Computed values

- BaZnGeSe4 (space group Ama2, #40), T = 600 K: r2SCAN+rVV10 size of cubic forces relative to harmonic forces in per cent for classical thermal motion 27, Γ_4ph as a percentage of Γ_total for heat-carrying phonons 13, percentage of lattice thermal conductivity from wave-like tunnelling 13
- C6H12MnO14P2 (space group P-1, #2): r2SCAN+U+rVV10 occupation n_3d per Mn atom 5.1, Mn 3d-band center vs. VBM (occupied states) -1.79 eV, occupation n_1s per H atom 0.4, H 1s-band center vs. VBM (occupied states) -7.40 eV, occupation n_2p per C atom 2.3, C 2p-band center vs. VBM (occupied states) -5.45 eV
- Cu2AgIn2Sn (space group P-4m2, #115): DFT-PBEsol electronic DOS in a window of about ±0.4 eV centered on the Fermi energy 0.341 states/eV per atom
- MgTiCuZn (space group F-43m, #216), biaxially strained by +3% in the (110) plane, cell otherwise fixed: AM05 electronic DOS in a window of about ±0.2 eV centered on the Fermi energy 0.564 states/eV per atom, Fermi velocity averaged over the Fermi surface 3.964 10⁵ m/s, E_strained − E_unstrained 18.70 meV/atom, mean biaxial stress (tension positive) 6.369 GPa
- Ca3SbTe (space group Cmce): r2SCAN+rVV10 me* 0.67 m0
- VOF2 (vanadium(IV) oxyfluoride) (space group Imm2, #44), sheet, 2 ML: r2SCAN+D3(BJ) cleaving energy 0.3 J/m2
- MnIrPtAl (space group I-4m2, #119): DFT-r2SCAN plasma frequency 3.67 eV, Fermi-surface rms average of vF 6.11 ×10⁵ m/s, ρλ 23.3 ×10⁻¹⁶ Ω m², ωp,min 3.07 eV, largest principal plasma frequency 4.64 eV, ρλ product along the best axis 15.3 ×10⁻¹⁶ Ω m²
- Ba5Sb4 (space group Cmce): r2SCAN+rVV10 phonon free energy Fph(50 K) 13 meV/atom, phonon free energy Fph(100 K) 4 meV/atom, phonon free energy Fph(200 K) -30 meV/atom, phonon free energy Fph(298 K) -77 meV/atom, phonon free energy Fph(600 K) -264 meV/atom, phonon free energy Fph(1000 K) -572 meV/atom
- ErCu2Ge2 (space group I4/mmm): DFT-r2SCAN spectral position of the reflectivity minimum 510 nm, reflectance at the dip 44 %
- V6CS2 (space group C2/m, #12): DFT-r2SCAN (remark: metallic, and in good metals electrons carry most of the heat) Pugh ratio (K/G) 1.85, vl 7.83 km s⁻¹, shear wave velocity 4.38 km s⁻¹, Debye velocity 4.88 km s⁻¹, Debye temperature 638 K, minimum lattice contribution to the thermal conductivity 1.8 W/(m K)
- BaFe2O4 (space group P6322): DFT-HSE06 ion-clamped dielectric constant 3.87, optical index n 1.97, birefringence Δn 0.036, sub-gap reflectivity R 0.106, electronic part of the polarisability (αel) 13.3 Å³ per formula unit
- Na3Mn3TaSe8 (space group R-3m, #166): DFT-r2SCAN calculated E_gap with SO coupling 0.00 eV